Computed values

[r2SCAN+rVV10] rhombohedral BaThSb2 [R-3m]: E_hull = 0.0 meV/atom, cohesive energy Ec = 4.81 eV atom⁻¹, crystal density = 6.79 g cm⁻³, DFT+SOC formation energy = -1.270 eV atom⁻¹
[r²SCAN] tetragonal YAgCr2O8 [I-4m2]: VB1–VB2 splitting = 0.35 eV
[r²SCAN] tetragonal ThFeAsN [P4/nmm], at a temperature of 300 K: median speed of heat-carrying phonons along the highest-κ direction = 1.8 km s⁻¹, median phonon lifetime (heat-carrying modes, κ_max direction) = 24 ps
[r²SCAN] cubic ErPd3S4 [Pm-3n]: temperature coefficient of resistance (TCR) at 300 K = 0.36 % per K, ρ(77 K) = 17 μΩ cm, 300 K resistivity of a 8 nm line along the most conductive of the three axes = 120 μΩ cm, electronic mean free path λ at T = 300 K weighted by contribution to the current = 3.8 nm, τ_Drude (300 K) = 7.6 fs, electronic thermal conductivity from the Wiedemann–Franz law at 300 K = 7.5 W/m-K